Crystal, Symmetry, Method, Bulk elastic modulus [GPa]
PdRhScY, Imm2, DFT (PBEsol), 122
FeSiTi, Pnma, DFT (PBEsol), 197